Simulation summary

r²SCAN gives SrRuAl<sub>4</sub> (Pmma) (remark: metallic, and in good metals electrons carry most of the heat) a Pugh's ratio B/G of 1.42, a longitudinal sound velocity of 5.35 km/s, a shear wave velocity of 3.22 km/s, a Debye sound velocity v<sub>D</sub> of 3.56 km/s, a Debye temperature (Θ<sub>D</sub>) of 390 K and an amorphous limit of the lattice thermal conductivity of 0.89 W/(m·K).

r²SCAN predicts that Ru<sub>2</sub>HfSi (Fm-3m) has a Pugh's ratio B/G of 2.02, a longitudinal sound velocity of 5.92 km/s, a shear wave velocity of 3.23 km/s, a Debye sound velocity v<sub>D</sub> of 3.60 km/s, a Debye temperature (Θ<sub>D</sub>) of 440 K and an amorphous limit of the lattice thermal conductivity of 1.2 W/(m·K).